DFT results

HSE06 + SOC gives conduction-band electrons in HP-KB3O5 an absolute Seebeck coefficient S(T = 900 K) at doping level N = 1e+18 cm⁻³ of -583 μV/K, an absolute Seebeck coefficient S(T = 900 K) at doping level N = 1e+19 cm⁻³ of -386 μV/K and an absolute Seebeck coefficient S(T = 900 K) at doping level N = 1e+20 cm⁻³ of -198 μV/K.
r2SCAN+rVV10 shifted to the HSE06 gap predicts that Sr3SbP (space group Pnma) has a calculated excess of the optical onset over the energy gap of 0.13 eV, a threshold energy for direct absorption of 10 per micrometer of 2.26 eV, a 589 nm absorption coefficient due to k-conserving transitions of 4.6 per μm and an ideal solar cell efficiency η (thickness L = 0.5 μm, direct absorption) of 25.4 %.